[r²SCAN + SOC] FeNiPd4 in C2/m: magnetic anisotropy energy density = 0.98 MJ/m³, anisotropy energy E_ani = 0.26 meV per magnetic atom, magnetic anisotropy field HK = 3.2 T, hardness parameter κ = 1.46, theoretical (BH)_max = 114 kJ/m³, spin magnetisation = 0.76 T
[r²SCAN] Zr6RuIr5 in P2/m: main component Vzz of the EFG tensor at Ru = 5.00 ×10²¹ V/m², η of the EFG at Ru = 0.69, absolute value of eQV_zz/h at the ruthenium nucleus = 55.6 MHz, Ru NQR frequency ν_NQR (highest line) = 15.5 MHz